First-principles data

Q: What does SevenNet-l3i5 (machine-learned potential) give for Nb5W4Ta (P4/mmm)?
A: The formation energy is -0.1 eV per atom.

Task: estimate the r²SCAN result for CuIn5 (I4/mcm, tetragonal).
Answer: interband ε2 (0.5 eV) 194, interband ε2 (0.75 eV) 129, interband ε2 (1 eV) 89, interband ε2 (1.25 eV) 65, interband ε2 (1.5 eV) 40 and interband ε2 (2 eV) 20